1. Ti6Ru5Ir [No. 71]: r²SCAN shear modulus 120 GPa, Young's modulus 307 GPa, Poisson ratio 0.28, density 9.43 g/cm³, hydrostatic bulk modulus 234 GPa, universal anisotropy index 0.28
2. ordered ZrNi2In0.5Al0.5 [No. 164]: r²SCAN shear modulus 62.9 GPa, Young's modulus 166 GPa, Poisson ratio 0.32, density 7.63 g/cm³, hydrostatic bulk modulus 154 GPa, universal anisotropy index 0.05
3. MgPd4Ga3 [No. 166]: r²SCAN shear modulus 40.5 GPa, Young's modulus 111 GPa, Poisson ratio 0.37, density 9.28 g/cm³, hydrostatic bulk modulus 140 GPa, universal anisotropy index 0.95
4. Y5SiS4 [No. 87]: r²SCAN shear modulus 56.9 GPa, Young's modulus 141 GPa, Poisson ratio 0.24, density 4.53 g/cm³, hydrostatic bulk modulus 89.9 GPa, universal anisotropy index 0.90
5. CuAl3SiAs4Se [No. 1]: r²SCAN shear modulus 43 GPa, Young's modulus 109 GPa
6. ZrTi4In [No. 65]: r²SCAN shear modulus 40.8 GPa, Young's modulus 108 GPa, Poisson ratio 0.32, density 5.80 g/cm³, hydrostatic bulk modulus 100 GPa, universal anisotropy index 3.4
7. Ba4In2Te2S5 [No. 127]: r2SCAN+rVV10 shear modulus 21.7 GPa, Young's modulus 54.8 GPa, Poisson ratio 0.26, density 5.13 g/cm³, hydrostatic bulk modulus 38.6 GPa, universal anisotropy index 0.11
8. SiSbH [P-3m1]: r2SCAN+D4 shear modulus 18 GPa, Young's modulus 42 GPa
9. MnFe3F10 [P1]: r2SCAN+U shear modulus 32 GPa, Young's modulus 83 GPa
10. NaAsN2 [No. 122]: r²SCAN shear modulus 60 GPa, Young's modulus 150 GPa
11. ScZrRhPd [No. 216]: r²SCAN shear modulus 35.6 GPa, Young's modulus 98.8 GPa, Poisson ratio 0.39, density 8.09 g/cm³, hydrostatic bulk modulus 148 GPa, universal anisotropy index 0.42
12. Na2AuAs [Cmcm]: r²SCAN shear modulus 17.7 GPa, Young's modulus 45.2 GPa, Poisson ratio 0.28, density 5.88 g/cm³, hydrostatic bulk modulus 33.0 GPa, universal anisotropy index 1.7
13. ordered Ba0.5Sr1.5Ge [No. 26]: r²SCAN shear modulus 17.0 GPa, Young's modulus 42.6 GPa, Poisson ratio 0.25, density 4.30 g/cm³, hydrostatic bulk modulus 28.8 GPa, universal anisotropy index 0.19
14. ordered Hf0.5Ti1.5P [No. 107]: r²SCAN shear modulus 90.2 GPa, Young's modulus 228 GPa, Poisson ratio 0.27, density 6.91 g/cm³, hydrostatic bulk modulus 162 GPa, universal anisotropy index 0.47
15. 2H-La2Ni7: r²SCAN shear modulus 47.7 GPa, Young's modulus 128 GPa, Poisson ratio 0.34, density 8.66 g/cm³, hydrostatic bulk modulus 131 GPa, universal anisotropy index 0.14; vs experimental value: density 8.345 g/cm³ (Ce2Ni7 type, single crystal, 293 K, X-ray density, single-crystal X-ray diffraction)